Compound  Space group  Theory  Total magnetic moment [μB/formula unit]
HfO5Y2  Pnma, no. 62  r2SCAN meta-GGA  0.00